{"formula": "Al2Ag2SSe3", "sg": "C2", "case": "+3.6% strain along [100], no Poisson relaxation", "xc": "PET-OMAD-S (machine-learned potential)", "strain-induced change in total energy [meV atom⁻¹]": 7.545, "uniaxial normal stress (compression negative) [GPa]": 2.890}
{"formula": "Zr3GaC2", "sg": "P63/mmc", "xc": "DFT (r2SCAN)", "ρλ along the worst axis [×10⁻¹⁶ Ω m²]": 95.5}
{"formula": "AlV2Nb", "sg": "Fm-3m", "case": "W incorporated on the Nb sublattice (W_Nb), substitution level 1/8", "xc": "DFT-PBEsol", "remark": "doubtful", "total magnetic moment per cell [Bohr magnetons]": 0.001, "maximum local spin moment [Bohr magnetons]": 1.324}
{"formula": "Bi6TeO12", "sg": "R-3", "case": "native Bi interstitial (Bi_i)", "xc": "r2SCAN+rVV10 with HSE06 band edges", "remark": "further charges may be stable", "(3+/1+) transition level above the valence band [eV]": 1.89, "(3+/1+) transition level below the conduction band [eV]": 1.63}
{"formula": "Cr2PtO6", "sg": "Pnnm", "xc": "r2SCAN+U", "electronic density of states at the Fermi level N(EF) [per eV per atom]": 0.15}
{"formula": "Bi4SnTe7", "sg": "P-3m1", "xc": "HSE06 + spin-orbit coupling", "relaxation-time-normalized electrical conductivity of the undoped crystal parallel to the a axis at 300 K [×10¹⁸ per Ω m s]": 1.0, "relaxation-time-normalized electrical conductivity of the undoped crystal parallel to the a axis at 600 K [×10¹⁸ per Ω m s]": 4.0, "relaxation-time-normalized electrical conductivity of the undoped crystal parallel to the a axis at 900 K [×10¹⁸ per Ω m s]": 7.5}
{"formula": "Y2SiB3", "sg": "Fmmm", "xc": "DFT (r2SCAN)", "interband part of Im ε(ω) at a photon energy of 0.5 eV": 20, "interband part of Im ε(ω) at a photon energy of 0.75 eV": 7.6, "interband part of Im ε(ω) at a photon energy of 1 eV": 6.2, "interband part of Im ε(ω) at a photon energy of 1.25 eV": 6.1, "interband part of Im ε(ω) at a photon energy of 1.5 eV": 7.6, "interband part of Im ε(ω) at a photon energy of 2 eV": 12}
{"formula": "O3-type NaCrS2", "sg": "R-3m", "xc": "DFT (r2SCAN)", "remark": "the magnetic order is undecided", "net magnetic moment μ [μB/atom]": 0.75}
{"formula": "ZrSe2", "sg": "P63/mmc", "xc": "r2SCAN + spin-orbit coupling", "spin-orbit-induced spin splitting in the valence band [meV]": 0.00, "linear spin-splitting coefficient for holes [eV Å]": 0.00, "spin splitting of the conduction band [meV]": 0.00, "conduction-band spin-splitting coefficient α [eV Å]": 0.00}
{"formula": "tetragonal zircon bismuth orthovanadate", "case": "electrons in the conduction band", "xc": "HSE06 + spin-orbit coupling", "S (600 K, doping 1e+18 cm⁻³) [uV/K]": -739, "S (600 K, doping 1e+19 cm⁻³) [uV/K]": -541, "S (600 K, doping 1e+20 cm⁻³) [uV/K]": -343, "S (600 K, doping 1e+21 cm⁻³) [uV/K]": -149}
{"formula": "YPd3(100)/AgScSe2(0001) interface", "xc": "r2SCAN+rVV10", "shortest nearest-neighbor distance across the interface [angstrom]": 2.65, "interfacial dipole [eV]": 0.96}
{"formula": "Ru4YSb12", "sg": "Im-3", "xc": "DFT (r2SCAN)", "perceptual lightness L*": 76, "redness (a*)": -2, "CIELAB b* (+ yellow, − blue)": -4, "colour coordinate C* (CIELAB)": 4}